Computed values

Co5Ni2 intermetallic [No. 12] / the RPA on the volume (on r2SCAN's orbitals) / volume by the RPA 11.02 Å³ per atom
Cu2AlBS4 [I-4] / the RPA on the volume (on r2SCAN's orbitals) / volume by the RPA 16.23 Å³ per atom